Simulation summary

BaCuSeF (P4/nmm), (101) surface, ending in Se over CuF | r2SCAN meta-GGA | average surface stress (fxx + fyy)/2 (positive in tension): 0.7 N/m
Li2GeSe3 (Imm2) | r2SCAN meta-GGA | V/N: 24 Å^3/atom
Tl3Mg2CoF9 (P-3m1) | r2SCAN+U | magnitude of CQ(Co): 91.0 MHz | highest-frequency Co NQR line: 19.5 MHz
Na3As (sodium arsenide) (P63/mmc), O(As), at the chemical potential limit most favorable to the defect | r2SCAN with HSE06 band edges | ΔHf (EF = E_VBM + Eg/2): 0.60 eV
(100) SrZrSi2O7 surface (P21/c), O termination above O and Si | r2SCAN meta-GGA | E_surf: 1.0 J/m²
La4Y4Sc (I4/mmm) | r2SCAN meta-GGA | Vzz(Sc): -1.68 ×10²¹ V/m² | ηQ(Sc): 0.00 | magnitude of CQ(Sc): 8.93 MHz | highest-frequency Sc NQR line: 1.91 MHz
La3PdAu2Hg2In (Amm2) | r2SCAN meta-GGA | V/N: 25 Å^3/atom
LaAgCdAs2 (P3m1) | r2SCAN meta-GGA | lowest optical phonon frequency at Γ (imaginary shown as negative): 57.90 1/cm | lattice thermal conductivity (κxx + κyy + κzz)/3 at 300 K: 2.204 W m⁻¹ K⁻¹ | phonon thermal conductivity perpendicular to the c-axis at 300 K: 2.654 W m⁻¹ K⁻¹ | lattice thermal conductivity parallel to c (300 K): 1.305 W m⁻¹ K⁻¹ | isotopically pure lattice thermal conductivity κ_pure at 300 K, averaged over x, y and z: 2.210 W m⁻¹ K⁻¹
ZnP3O9 (Cc) | r2SCAN meta-GGA | magnetic polarization J: 0.072 T | spin polarization at EF: -100 %
La4Ni2In3 (P2/m) | r2SCAN meta-GGA | shortest Ni–Ni bond length: 2.42 angstrom | shortest La–Ni distance: 2.83 angstrom | shortest Ni–In distance: 2.84 angstrom | shortest In–In bond length: 3.08 angstrom
Ti4Ni2C (Fd-3m) | r2SCAN meta-GGA | unscreened plasma energy of the conduction electrons: 1.67 eV | lowest bulk plasmon energy: 15.31 eV | total solar absorptance of an opaque surface: 46 % | VLT (10 nm film): 21 % | average interband dielectric loss factor ε″ over the 800–2500 nm band: 36
NaRuO2 (C2/m) | r2SCAN meta-GGA | total solar absorptance of an opaque surface: 74 % | VLT (10 nm film): 92 % | spectral extent of optical hyperbolicity: 0.23 eV | average interband dielectric loss factor ε″ over the 800–2500 nm band: 8.9
AlN (aluminum nitride), nitrogen vacancy diffusion, 3+ charge state | RPA+ on r2SCAN's orbitals (remark: not checked against measurements) | barrier height for a single migration step of 3.11 Å (second-shortest distance): 3.04 eV
ordered In0.6Ga0.4P0.6As0.4 (Imm2), biaxial ε∥ = -1%, (001) plane | MACE-MPA-0+D3(BJ) (machine-learned potential) | E_strain: 1.283 meV/atom | direction-averaged in-plane stress σip (positive for tension): -0.850 GPa
dzharkenite (iron diselenide), conduction-band electrons | r2SCAN + spin-orbit coupling (remark: The undoped crystal's own electrons and holes change the coefficient by 10 μV/K or more up to 10¹⁹ per cm³ at 600 K and up to 10¹⁹ at 900 K, and the second set's often at heavier doping and lower temperature too. Those values hang on the gap, and on giving electrons and holes the same relaxation time. r2SCAN usually makes a gap too narrow. HSE06 gives these bands a gap of 1.55 eV) | maximum PF/τ at 300 K: 2.2 ×10¹⁰ W/(m K² s) | maximum PF/τ at 600 K: 6.0 ×10¹⁰ W/(m K² s) | maximum PF/τ at 900 K: 10 ×10¹⁰ W/(m K² s)
CaAg2GaAl (Imm2) | r2SCAN meta-GGA | L*: 85 | CIE 1976 a* coordinate: -5 | b* value: 6 | colour coordinate C* (CIELAB): 8